First-principles data

With PBEsol + SOC, we obtain for MgZrBi (space group P4/nmm) a phonon energy below which half of the resistivity at 77 K lies of 16 meV.
Calculations on tetragonal Ti6CN2 (space group No. 136) with r²SCAN yield a phonon energy below which half of the resistivity at 77 K lies of 26 meV.
With r²SCAN, we obtain for potassium-intercalated graphite (KC8) a phonon energy below which half of the resistivity at 77 K lies of 7.9 meV.
With r²SCAN, we obtain for trigonal LiSmCu2P2 (space group No. 164) a phonon energy below which half of the resistivity at 77 K lies of 13 meV.
With r²SCAN, we obtain for Mg4AuIn2 (space group I4/mmm) a phonon energy below which half of the resistivity at 77 K lies of 9.7 meV.
Calculations on orthorhombic DyZn2 (space group No. 74) with r²SCAN yield a phonon energy below which half of the resistivity at 77 K lies of 10 meV.
Calculations on Nb3Ru4Cu (space group I4/mmm) with r²SCAN yield a phonon energy below which half of the resistivity at 77 K lies of 17 meV.